DFT results

r2SCAN+D4 gives WNCl3 (P-1) a unit cell volume (Z = 4) of 503.6 Å³ and a volume per atom of 25.18 Å³.
LDA gives Na2Li2SrP2 (R-3m) a volume of the conventional unit cell (hexagonal axes) of 412.6 Å³ and a number of formula units Z of 3.
r2SCAN gives Zr2RuPtBi2 (I-42d) a conventional cell volume of 537.6 Å³ and a number of formula units Z of 4.
r2SCAN predicts that Sr2MgCu3Sb4 (P-4m2) has a cell volume V (10 atoms) of 237.9 Å³.
LAK gives BaCaMg4As4 (P2/m) a conventional cell volume of 257.2 Å³ and a number of formula units Z of 1.
MACE-MPA-0 (machine-learned potential) gives SrNiSn3 (Fmm2) a volume of the conventional unit cell (20 atoms) of 505.8 Å³ and a volume per atom of 25.29 Å³.
r2SCAN+D3(BJ) gives ScSbSeTe2 (R-3m) a cell volume (hexagonal axes, Z = 6) of 874.6 Å³.
MACE-MPA-0 (machine-learned potential) predicts that Nb3Fe (P4/mmm) has a unit cell volume of 66.23 Å³ and a number of formula units Z of 1.
LDA predicts that δ1-MoN has a volume of the unit cell of 19.61 Å³ and a number of formula units Z of 1.
r2SCAN gives CuScSe2 (P3m1) a volume of the conventional unit cell (4 atoms) of 98.80 Å³.
r2SCAN+rVV10 gives Sb2Se5 (Fdd2) a unit cell volume of 1645 Å³ and a number of atoms in the cell of 56.
r2SCAN+rVV10 gives CsAs4O6I (P6/mmm) a unit-cell volume of 234.0 Å³ and a number of formula units Z of 1.
r2SCAN+U gives Cu2CoO4 (Fd-3m) a unit cell volume (Z = 8) of 562.8 Å³.
PBEsol gives LaCoGe2 (Cmcm) a conventional cell volume of 298.4 Å³, a number of atoms in the cell of 16 and a volume per atom of 18.65 Å³.
r2SCAN gives Sr2CuGeSi2 (Fmmm) a unit cell volume of 1104 Å³ and a number of formula units Z of 8.
PET-OMAD-S (machine-learned potential) predicts that RbN2 (I4/mmm) has a conventional cell volume (Z = 2) of 130.5 Å³.
rev-vdW-DF2 gives HfSn4S8Se2 (C2/m) a unit-cell volume of 709.7 Å³, a number of formula units Z of 2 and a volume per atom of 23.66 Å³.
LDA predicts that ZnCd3As8 (P-3m1) has a unit cell volume of 242.3 Å³ and a number of formula units Z of 1.
PBEsol predicts that ZrCo2Sn (I4/mmm) has a cell volume V (Z = 2) of 119.3 Å³ and a volume per atom of 14.92 Å³.
r2SCAN+rVV10 predicts that Cs2Ge2BrCl5 (Cm) has a unit cell volume of 610.8 Å³ and a number of formula units Z of 2.
PET-OMat-S (machine-learned potential) predicts that Heusler ScCu2In (Fm-3m) has a unit cell volume (16 atoms) of 263.2 Å³ and a volume per atom of 16.45 Å³.
AM05 gives β-pyrochlore KOs2O6 a unit cell volume (72 atoms) of 1032 Å³.
MACE-MPA-0 (machine-learned potential) predicts that Nb2CIn MAX phase has a unit cell volume of 130.1 Å³ and a number of formula units Z of 2.
MACE-MPA-0 (machine-learned potential) gives MoTiV2O8 (Cm) a volume of the conventional unit cell (24 atoms) of 305.3 Å³ and a volume per atom of 12.72 Å³.
r2SCAN+rVV10 predicts that Na3Mn8As3Te5 (Pmm2) has a volume of the conventional unit cell (19 atoms) of 480.3 Å³.
r2SCAN+SOC gives beta-HgS a unit-cell volume (Z = 4) of 207.8 Å³.
EAM (force field) gives TiAg2 (P4/nmm) a unit cell volume (6 atoms) of 105.0 Å³ and a volume per atom of 17.50 Å³.
r2SCAN+U predicts that Cu3Mn(PO4)4 (Pm) has a conventional cell volume (Z = 1) of 256.8 Å³.
PET-MAD-S 1.6 (machine-learned potential) predicts that HfAl5 (Cmmm) has a unit cell volume of 200.1 Å³ and a number of atoms in the cell of 12.
r2SCAN+rVV10 predicts that Ba11Te9Cl4 (R-3m) has a unit cell volume (hexagonal axes) of 2921 Å³ and a number of atoms in the cell of 72.
LDA gives MgRh2NiC (P4/mmm) a cell volume (Z = 1) of 59.94 Å³.
RPBE predicts that MgZnO2 (Pmc21) has a unit-cell volume of 102.1 Å³ and a number of atoms in the cell of 8.